As<sub>2</sub>Pt<sub>2</sub>SrY [P6<sub>3</sub>/mmc] | PBEsol + spin-orbit coupling | resistivity at 300 K 39.0 μΩ cm
HfSSe<sub>7</sub>Zr<sub>3</sub> [P3m1] | revPBE0 | theoretical smallest direct gap 2.423 eV
sulvanite-type Cu<sub>3</sub>S<sub>4</sub>Ta [P-43m], native copper interstitial (Cu<sub>i</sub>) | r2SCAN with HSE06 band edges (remark: further charges may be stable) | zero phonon line (hole capture at charge 0) 2.13 eV | relaxation energy (hole capture at charge 0) 0.08 eV | emission peak if radiative (hole capture at charge 0) 2.05 eV | emission width at 300 K (hole capture at charge 0) 0.15 eV
Cm<sub>2</sub>(CN<sub>2</sub>)<sub>3</sub> [C2/m] | r²SCAN | energy above hull 0.0 meV/atom | cohesive energy 6.20 eV/atom | density 6.75 g/cm³ | net moment 0.00 μB per formula unit | formation energy with spin-orbit coupling -0.811 eV/atom
As<sub>2</sub>O<sub>2</sub>Sr<sub>5</sub> [Ima2] | r2SCANh (remark: without LO-TO splitting) | highest zone-center phonon 421 cm-1
CoCr<sub>3</sub>Mg<sub>2</sub>S<sub>8</sub> [R-3m], (01-12) slab, terminated by a half-occupied layer of Cr, with 2 S beneath | r²SCAN | surface energy 1.35 J/m2
LaPt<sub>5</sub> on top of 4H-SiC(000-1) | r2SCAN with HSE06 band edges (remark: this method failed its lab check) | electron barrier 1.22 eV | hole barrier 1.92 eV
C<sub>17</sub>H<sub>16</sub>N<sub>2</sub>S<sub>3</sub> [P-1] | r2SCAN+rVV10 | electrons per atom (filled shells, S 3p) 4.1 | band centre from the valence band top (filled shells, S 3p) -2.86 eV
Fr3CuF6 [P-1] | r²SCAN | energy above hull 0.0 meV/atom | density 6.53 g/cm³ | formation energy with spin-orbit coupling -2.498 eV/atom
AgS<sub>2</sub>Sb [Pnma], (1 0 0) slab, 12.3-Å-thick slab | PBEsol+D3(BJ) (remark: doubtful: it includes the strain energy of another functional's geometry) | surface energy 0.65 J/m2
AsBeKO<sub>4</sub> [I-4] | r²SCAN | hole mass (in the ab plane) 4.4 m_e | hole mass (along c) 3.7 m_e
La2AgAl2 [C2/m] | r²SCAN | unscreened plasma energy of free electrons 2.72 eV | least unscreened plasma energy over polarisations 2.53 eV | lowest plasmon 11.88 eV | plasmonic quality −ε1/ε2 at 633 nm 0.17 | sunlight absorbed by an opaque piece 39 % | daylight through a 10 nm film 19 %
Cl<sub>6</sub>Re [R-3] | r2SCAN+rVV10 | elastic constant (C11) 32.9 GPa | elastic constant (C12) 12.6 GPa | elastic constant (C13) 7.9 GPa | elastic constant (C33) 40.0 GPa | elastic constant (C44) 9.1 GPa | elastic constant (C14) 0.9 GPa
TiAl3-type Pt<sub>3</sub>V, iridium atom occupying a vanadium lattice site (Ir<sub>V</sub>), doped with 20% iridium | rev-vdW-DF2 | density of states within about 0.4 eV of the Fermi level 0.950 states/eV per atom | spin polarisation near the Fermi level 10.11 % | net spin moment of the cell 1.234 μB | largest spin moment on one atom 0.352 μB
L12-ordered Fe<sub>3</sub>Pt, (1 1 0) slab | r²SCAN | surface energy 2.15 J/m2
Co<sub>10</sub>Ga<sub>5</sub>Mn<sub>4</sub>V [R-3m] | r²SCAN | states at the Fermi level per eV per atom of its element (V 3d) 0.59 | states at the Fermi level per eV per atom of its element (Mn 3d) 0.46 | states at the Fermi level per eV per atom of its element (Co 3d) 0.56 | states at the Fermi level per eV per atom of its element (Ga 4s) 0.024 | states at the Fermi level per eV per atom of its element (Ga 4p) 0.17
GeI<sub>4</sub>Si<sub>3</sub>Te<sub>4</sub> [P1], (010) plane strained biaxially by -1.5% | rVV10 | volume 35.1 Å³/atom
GaNiV<sub>4</sub> [Cmmm] | r²SCAN | density 7.045 g/cm³ | mean distance to the nearest neighbour 2.541 Å | lattice constant a 4.299 Å | lattice constant b 8.398 Å | lattice constant c 4.338 Å | mean distance from the Ni site to its 14 nearest neighbours 2.753 Å
monoclinic Bi<sub>2</sub>O<sub>11</sub>Te<sub>4</sub>, oxygen-site vacancy (V<sub>O</sub>), Wyckoff site 4e at 0.06, 0.65, 0.34, growth conditions giving the lowest defect formation energy | r2SCAN with HSE06 band edges | formation energy with Fermi level at valence band top (charge +2) -3.04 eV | formation energy with Fermi level at valence band top (charge +1) -0.56 eV | formation energy with Fermi level at valence band top (charge 0) 1.21 eV | formation energy with Fermi level at valence band top (charge -1) 4.13 eV | formation energy with Fermi level at valence band top (charge -2) 6.20 eV
KMgAs [P4/nmm] | r2SCAN+rVV10 and r2SCAN | electron Frohlich coupling 0.717 | electron polaron binding 19 meV | electron polaron mass 0.20 m_e | mean longitudinal polar phonon 26 meV
C<sub>11</sub>H<sub>10</sub>O<sub>5</sub> [P2<sub>1</sub>] | r2SCAN+rVV10 | electrons per atom (filled shells, C 2p) 2.6 | band centre from the valence band top (filled shells, C 2p) -4.86 eV | electrons per atom (filled shells, H 1s) 0.6 | band centre from the valence band top (filled shells, H 1s) -5.25 eV | electrons per atom (filled shells, O 2p) 4.6 | band centre from the valence band top (filled shells, O 2p) -4.13 eV
β-Li2TiO3 [C2/c], (001) surface, ending in half a plane of Li over 3 O, from the bulk band edges | HSE | surface ionization energy 5.01 eV
La3Ni2Zn2Si4 [Immm] | r²SCAN | elastic constant (C44) 58.1 GPa | elastic constant (C55) 67.7 GPa | elastic constant (C66) 60.8 GPa
Ba<sub>3</sub>In<sub>2</sub>Te<sub>6</sub> [C2/c] | r2SCAN+rVV10 | formation energy -1.33 eV/atom
NiTiSiO5 [P21/m] | r2SCAN+U (remark: the magnetic order is undecided) | largest atomic moment 1.71 μB | magnetisation 0.25 T | lead of parallel spins over the best other order 0.0 meV per magnetic atom
Be2Ge2As3P [C2] | r2SCAN + spin-orbit coupling (remark: The undoped crystal's own electrons and holes change the coefficient by 10 μV/K or more up to 10¹⁸ per cm³ at 900 K, and the second set's often at heavier doping and lower temperature too. Those values hang on the gap, and on giving electrons and holes the same relaxation time. r2SCAN usually makes a gap too narrow. HSE06 gives these bands a gap of 1.24 eV) | undoped Seebeck coefficient (600 K) 57 μV/K | undoped Seebeck coefficient (900 K) 56 μV/K
Gd<sub>2</sub>IrMgO<sub>6</sub> [P2<sub>1</sub>/c] | r²SCAN | rms displacement at 298 K (Ir, a) 0.053 Å | rms displacement at 298 K (Ir, b) 0.050 Å | rms displacement at 298 K (Ir, c) 0.052 Å | rms displacement at 298 K (O, a) 0.079 Å | rms displacement at 298 K (O, b) 0.076 Å | rms displacement at 298 K (O, c) 0.079 Å
GdRbTe<sub>4</sub> [P4/nbm] | r2SCAN+rVV10 | bulk over shear modulus 1.61 | longitudinal sound speed 3.08 km/s | transverse sound speed 1.79 km/s | mean sound speed 1.99 km/s | Debye temperature 181 K | minimum lattice thermal conductivity 0.34 W/(m K)
AgCd2GaSe2S2 [Cm] | r2SCAN+rVV10 and r2SCAN | electron Frohlich coupling 0.453 | electron polaron binding 12 meV | electron polaron mass 0.15 m_e | hole Frohlich coupling 0.920 | hole polaron binding 24 meV | mean longitudinal polar phonon 26 meV
MgMn2S4 [P2/m] | r²SCAN | mean Bader basin volume (Mg) 5.4 Å³ | mean Bader basin volume (Mn) 10.4 Å³ | mean Bader basin volume (S) 26.0 Å³
NiW<sub>2</sub> [I4/mcm] | HSE | formation energy 0.24 eV/atom
Al<sub>5</sub>As<sub>3</sub>In<sub>2</sub>Sb<sub>4</sub> [R3m] | PET-OMAD-S+D3(BJ) (machine-learned potential) | lowest optical phonon at the zone centre (negative if imaginary) 25.10 cm⁻¹